Computed values

## monoclinic Au4Ag2Li3 (C2/m)
WC results
remark: doubtful: it includes the strain energy of another functional's geometry
formation enthalpy: -0.35 eV per atom

## TmNi4Cd (F-43m), (110) surface, ending in TmNi2Cd over 2 Ni
r2SCAN results
WF: 3.78 eV